First-principles data

## Zn2In2O5 (space group P63/mmc)
hybrid DFT (HSE06) results
computed min. direct gap: 2.44 eV
computed band gap with SOC: 2.42 eV
expt.: Zn2In2O5 (phase not stated): band gap = 2.9 eV (3.6e+20 carriers per cm³)

## IrSi contact on SiGe (100)
DFT (r2SCAN) results
interfacial energy: 1.16 J/m^2

## WSr3O6 (space group #88), temperature: 300
Boltzmann equation in r2SCAN+U results
mean phonon Γ/ω (r2SCAN+U, 300 K): 8.2 %

## Ir2RhAl8 (space group Immm)
DFT (r2SCAN) results
volume: 14.9 A^3/atom